Computed values

When F12K4Mg3Na (Im-3m, no. 229) is calculated with DFT-r2SCAN, the electric field gradient (EFG) Vzz at potassium nuclei is -0.13 ×10²¹ V/m², the K quadrupolar asymmetry parameter ηQ is 0.00, the modulus of the potassium nuclear quadrupole coupling e²Qq/h is 0.188 MHz, the highest nuclear quadrupole resonance frequency of potassium is 0.094 MHz, the electric field gradient (EFG) Vzz at sodium nuclei is 0.00 ×10²¹ V/m² and the electric field gradient (EFG) Vzz at magnesium nuclei is -2.12 ×10²¹ V/m².